DFT results

At the r²SCAN+D4 level, the (1-11) surface plane of BF13SeOC2 (P1, #1) shows a γ_surf of 0.06 J m⁻².